- orthorhombic Sc6Rh5Pd intermetallic (Immm, No. 71): DFT (r2SCAN) unit cell volume 402.2 Å³, number of formula units Z 2, volume per atom 16.76 Å³
- trigonal ZnCd5O6 (zinc cadmium oxide) (P31m, No. 157): DFT (r2SCAN) conventional cell volume 187.3 Å³, number of atoms in the cell 12, volume per atom 15.61 Å³
- TaV2N (C2/m): DFT (PBEsol) conventional cell volume (8 atoms) 96.87 Å³, volume per atom 12.11 Å³
- Al2PAs (R-3m): revPBE unit cell volume (hexagonal axes) 212.8 Å³, number of formula units Z 3
- Li2CdSiSe4 (P21): r²SCAN+rVV10 conventional cell volume (Z = 2) 382.6 Å³
- CaYAgIn (F-43m): DFT (r2SCAN) unit cell volume (16 atoms) 413.0 Å³
- hexagonal BaTiAs2 (barium titanium arsenide) (P63/mmc, No. 194): r²SCAN+SOC conventional cell volume (8 atoms) 197.2 Å³
- orthorhombic BaSr3O8 (barium strontium oxide) (Imm2, No. 44): DFT (PBEsol) unit-cell volume 429.9 Å³, number of formula units Z 2, volume per atom 17.91 Å³
- hexagonal Sc3ZnAl3Ge2 (scandium zinc aluminum germanide) (P-62m, No. 189): DFT (r2SCAN) volume of the unit cell 158.0 Å³, number of formula units Z 1
- trigonal Ta3RuN4 (tantalum ruthenium nitride) (P-3m1, No. 164): DFT (LDA) volume of the conventional unit cell 81.59 Å³, number of formula units Z 1
- trigonal AuInAsCl (P3m1, No. 156): rev-vdW-DF2 cell volume 119.3 Å³, number of formula units Z 1
- trigonal GaAlP2 (gallium aluminum phosphide) (P3m1, No. 156): DFT (PBE) cell volume 83.94 Å³, number of formula units Z 1
- Co4Ni (I4/m): DFT (r2SCAN) unit cell volume 107.0 Å³, number of formula units Z 2
- tetragonal HfVO4 (hafnium vanadium oxide) (I-4m2, No. 119): DFT (PBEsol) conventional cell volume (12 atoms) 146.4 Å³
- tetragonal TmMn2B2C (I4/mmm, No. 139): DFT (PBE) volume of the unit cell 139.1 Å³, number of formula units Z 2
- orthorhombic C2H6Br5SeTa (Cmc21, No. 36): HSE06+D3(BJ) cell volume (60 atoms) 1152 Å³
- rhombohedral La4N2Cl (R-3m, No. 166): r²SCAN+rVV10 conventional cell volume (hexagonal axes) 496.4 Å³, number of atoms in the cell 21, volume per atom 23.64 Å³
- orthorhombic EuAgHg intermetallic (Pnma, No. 62): PBE+U conventional cell volume 325.8 Å³, number of atoms in the cell 12
- trigonal Ge2SnC3 (P3m1, No. 156): DFT (PBEsol) conventional cell volume (Z = 1) 81.30 Å³, volume per atom 13.55 Å³
- trigonal VSi3C4 (P3m1, No. 156): MACE-MPA-0 (machine-learned potential) unit cell volume (Z = 1) 86.90 Å³
- tetragonal MnPd3Zn4 intermetallic (P4/mmm, No. 123): MACE-MPA-0 (machine-learned potential) unit cell volume (Z = 1) 114.5 Å³
- Eu3IrC4 (C2/m): r²SCAN+rVV10 volume of the unit cell 275.0 Å³, number of formula units Z 2
- Cr2Ir (Fd-3m): hybrid DFT (HSE06) conventional cell volume 287.1 Å³, number of atoms in the cell 24
- cubic Ti4C3N (Pm-3m, No. 221): DFT (PBEsol) unit cell volume 77.80 Å³, number of formula units Z 1
- trigonal LuBiO2S (P3m1, No. 156): DFT (PBEsol) unit cell volume (5 atoms) 83.10 Å³
- NdVO3 (Pnma): hybrid DFT (HSE06) cell volume V 236.2 Å³, number of formula units Z 4
- SnPb2STe2 (P-3m1): DFT (PBEsol) conventional cell volume 179.5 Å³, number of formula units Z 1
- monoclinic AuInCl4 (gold indium chloride) (C2/m, No. 12): PET-OMAD-S+D3(BJ) (machine-learned potential) volume of the unit cell (12 atoms) 285.0 Å³, volume per atom 23.75 Å³
- tetragonal TiNiPd2 intermetallic (P4/mmm, No. 123): HISS unit cell volume 53.99 Å³, number of formula units Z 1
- hexagonal zinc monosulfide (P63mc, No. 186): DFT (r2SCAN) unit cell volume 626.2 Å³, number of atoms in the cell 32, volume per atom 19.57 Å³
- orthorhombic Er2TeS2 (Immm, No. 71): r²SCAN+rVV10 unit cell volume 287.8 Å³, number of formula units Z 2
- rhombohedral PbCdSSe (R3m, No. 160): revPBE+D3(BJ) conventional cell volume (hexagonal axes) 286.5 Å³, number of atoms in the cell 12, volume per atom 23.88 Å³